| compound | space group | theory | remark | result |
|---|---|---|---|---|
| C3NbV2 | P-3m1 | r2SCAN+D3(BJ) | - | unit-cell volume (Z = 1) 57.61 Å³; volume per atom 9.601 Å³ |
| AgAlO2 (silver aluminate) | R-3m | DFT-PBEsol | - | volume of the conventional unit cell (hexagonal axes) 124.9 Å³; number of atoms in the cell 12; volume per atom 10.41 Å³ |
| B2 AlPd | - | MS-PBEl | - | unit cell volume 28.48 Å³; number of atoms in the cell 2; volume per atom 14.24 Å³ |
| BaGa | P-1 | DFT-HSE06 | - | unit cell volume 272.2 Å³; number of formula units Z 4 |
| As2SSe2 | R-3m | r2SCAN+D3(BJ) | - | unit-cell volume (hexagonal axes) 329.4 Å³; number of atoms in the cell 15; volume per atom 21.96 Å³ |
| Ag2LiSb | P6_3/mmc | PET-OMat-S (machine-learned potential) | - | volume of the unit cell 165.6 Å³; number of atoms in the cell 8 |
| Sr2SCl2 | P-3m1 | rVV10 | doubtful: it relaxed to a cell whose proportions differ from the given one's by over 8% | cell volume V 142.9 Å³; number of formula units Z 1 |
| MnRu2Zn | Fm-3m | DFT-PBEsol | not the ground state | volume of the unit cell (Z = 4) 205.0 Å³ |
| KMgVO4 (potassium magnesium vanadate) | I-4 | DFT-r2SCAN | - | cell volume (Z = 2) 242.3 Å³ |
| Ge2Hf2Ru | P4/mbm | DFT-r2SCAN | - | unit-cell volume (Z = 2) 170.1 Å³ |
| Ta2Pd | P4/nmm | DFT-PBEsol | - | unit cell volume 99.58 Å³; number of atoms in the cell 6 |
| Se3TeZn4 | P-43m | Stillinger-Weber (force field) | - | cell volume V 194.5 Å³; number of formula units Z 1 |
| kesterite-type Cu2HgS4Sn | - | DFT-r2SCAN | - | unit cell volume (16 atoms) 341.1 Å³; volume per atom 21.32 Å³ |
| AgBi4Ni | P4/mmm | DFT-PBEsol | - | unit-cell volume 155.3 Å³; number of formula units Z 1 |
| Ge3HfO8 | I4/mmm | DFT-PBE | - | unit-cell volume 237.6 Å³; number of atoms in the cell 24; volume per atom 9.900 Å³ |
| Al3GaO6 | Pm | DFT-PBEsol | - | unit-cell volume (10 atoms) 94.52 Å³ |
| CaF6K2Mg | P4/mmm | DFT-r2SCAN | - | conventional cell volume (Z = 1) 148.3 Å³ |
| Sc2W | I4/mmm | DFT-r2SCAN | - | volume of the conventional unit cell (6 atoms) 127.1 Å³; volume per atom 21.19 Å³ |
| ZrMo2N3 | P4/nmm | mBEEF | - | unit cell volume (12 atoms) 126.8 Å³ |
| Cd2CsRbSb2 | P4mm | mBEEF | - | unit cell volume 219.0 Å³; number of atoms in the cell 6 |
| Hf4N3Zn2 | P6_3/mmc | DFT-r2SCAN | - | volume of the conventional unit cell 248.2 Å³; number of atoms in the cell 18 |
| Mo4S3Se3Te2 | Pm | PET-MAD-S 1.6+D3(BJ) (machine-learned potential) | - | volume of the unit cell 248.3 Å³; number of formula units Z 1 |
| CO4Si | F-43m | DFT-PBE | - | unit cell volume (24 atoms) 327.3 Å³; volume per atom 13.64 Å³ |
| AgSe3 | P4/mmm | DFT-PBE | - | cell volume (4 atoms) 95.50 Å³ |
| Ag4Br3I | Pm-3m | DFT-PBEsol | - | volume of the unit cell 191.0 Å³; number of formula units Z 1 |
| Hf3Rh2Ta | P4/mmm | DFT-r2SCAN | - | unit cell volume 108.2 Å³; number of formula units Z 1 |
| HfTiO4 | I41/amd | DFT-r2SCAN | - | cell volume 289.7 Å³; number of atoms in the cell 24 |
| Se4O9 | R-3 | rVV10 | - | volume of the unit cell (hexagonal axes, Z = 6) 1015 Å³ |
| zinc-blende ZnS | - | Stillinger-Weber (force field) | - | unit cell volume 158.0 Å³; number of formula units Z 4 |
| AlH6LiRb2 | Fm-3m | HSE12 | - | conventional cell volume (Z = 4) 522.1 Å³ |
| Zr5Pb3B | P63/mcm | DFT-r2SCAN | - | unit cell volume 383.0 Å³; number of formula units Z 2; volume per atom 21.28 Å³ |
| In2TeS4 | C2/m | BEEF-vdW | - | cell volume V 415.7 Å³; number of formula units Z 2 |